DFT results

## rhombohedral Th₃N₄ (space group R3̄m, #166)
r²SCAN results
volume of the unit cell (hexagonal axes, 21 atoms): 357.0 Å³

## monoclinic CuBiCl₄ (space group P2₁/c, #14)
r²SCAN results
volume of the unit cell (Z = 4): 666.2 Å³
volume per atom: 27.76 Å³

## PtZnAg7 (space group Imm2)
PET-OMat-S (machine-learned potential) results
volume of the unit cell: 308.6 Å³
number of atoms in the cell: 18

## orthorhombic ZnCu₂GeTe₄ (space group Aem2, #39)
GGA-PBEsol results
volume of the unit cell (32 atoms): 850.1 Å³
volume per atom: 26.57 Å³

## In2Al4N5P (space group P3m1)
revTPSS results
volume of the unit cell: 163.1 Å³
number of formula units Z: 1
volume per atom: 13.59 Å³

## orthorhombic Mo₃Nb₂Ti (space group Cmm2, #35)
GGA-PBEsol results
volume of the unit cell (12 atoms): 193.3 Å³

## ZnCd3Hg2S6 (space group P1)
PET-OMat-S (machine-learned potential) results
volume of the unit cell (12 atoms): 303.9 Å³

## hexagonal Ag₂Ta (space group P6/mmm, #191)
r²SCAN results
volume of the unit cell (Z = 1): 51.09 Å³
volume per atom: 17.03 Å³

## orthorhombic PbSnGa₂Sr₃ (space group Imm2, #44)
LDA results
volume of the unit cell (Z = 2): 410.7 Å³
volume per atom: 29.34 Å³

## Pd4GeSi (space group P-6m2)
CHGNet 0.3.0 (machine-learned potential) results
volume of the unit cell: 90.02 Å³
number of formula units Z: 1

## rhombohedral HgCdSTe (space group R3m, #160)
GGA-PBEsol results
volume of the unit cell (hexagonal axes): 354.5 Å³
number of formula units Z: 3
volume per atom: 29.54 Å³

## cubic GaCu₂Mn (space group Fm3̄m, #225)
LDA results
volume of the unit cell (16 atoms): 191.6 Å³
volume per atom: 11.98 Å³

## orthorhombic Ru₅MnHf₆ (space group Immm, #71)
r²SCAN results
volume of the unit cell: 399.1 Å³
number of atoms in the cell: 24
volume per atom: 16.63 Å³

## ZnAl2Se4 (space group Fd-3m)
r²SCAN results
volume of the unit cell: 1188 Å³
number of atoms in the cell: 56
volume per atom: 21.22 Å³

## Ti2PdN (space group R-3m)
MACE-MPA-0 (machine-learned potential) results
volume of the unit cell (hexagonal axes, 12 atoms): 154.9 Å³

## orthorhombic NaK₃Cl₄ (space group Cmmm, #65)
r2SCAN+D4 results
volume of the unit cell: 457.4 Å³
number of formula units Z: 2

## monoclinic AgAl (space group C2/m, #12)
PBE+D4 results
volume of the unit cell (Z = 4): 130.8 Å³

## hexagonal Ca₃Na₃P₂Sb (space group P6̄2m, #189)
mBEEF results
volume of the unit cell: 221.1 Å³
number of formula units Z: 1
volume per atom: 24.57 Å³

## TaRh2Ga (space group I4/mmm)
LAK results
volume of the unit cell: 122.6 Å³
number of formula units Z: 2

## Ba2SrSi6 (space group C2/m)
GGA-PBEsol results
volume of the unit cell: 430.8 Å³
number of formula units Z: 2

## rhombohedral Hf₁₅Sc₁₃N₂₉ (space group R3m, #160)
r2SCAN+rVV10 results
volume of the unit cell (hexagonal axes, Z = 3): 1966 Å³
volume per atom: 11.50 Å³

## tetragonal AlCu (space group P4/nmm, #129)
r²SCAN results
volume of the unit cell: 53.04 Å³
number of atoms in the cell: 4

## monoclinic Ge₄Si₃C (space group Cm, #8)
SevenNet-l3i5 (machine-learned potential) results
volume of the unit cell (Z = 2): 306.8 Å³

## Lu2PI2 (space group P-3m1)
r2SCAN+rVV10 results
volume of the unit cell: 142.9 Å³
number of formula units Z: 1
volume per atom: 28.59 Å³

## orthorhombic BiSbS₂O₂ (space group Cmcm, #63)
GGA-PBEsol results
volume of the unit cell: 429.0 Å³
number of atoms in the cell: 24

## TiO2 (space group P42/nmc)
GGA-PBE results
volume of the unit cell: 61.20 Å³
number of atoms in the cell: 6

## monoclinic Ca₅Sr₃N₄Se (space group Cm, #8)
PET-OMat-S (machine-learned potential) results
volume of the unit cell (26 atoms): 639.9 Å³

## K2NiF4-type PbBa₂O₄
r²SCAN results
volume of the unit cell: 248.6 Å³
number of formula units Z: 2

## TaMoN2 (space group P3m1)
PET-OMAD-S (machine-learned potential) results
volume of the unit cell (Z = 1): 48.95 Å³
volume per atom: 12.24 Å³

## Ni2Ga3 (space group P-3m1)
GGA-PBEsol results
volume of the unit cell (Z = 1): 67.48 Å³
volume per atom: 13.50 Å³

## monoclinic InGa₂NSbAs (space group Cm, #8)
GGA-PBEsol results
volume of the unit cell (12 atoms): 257.3 Å³
volume per atom: 21.44 Å³

## monoclinic CdRb₂PH (space group P2₁/m, #11)
r2SCAN+rVV10 results
volume of the unit cell (10 atoms): 285.6 Å³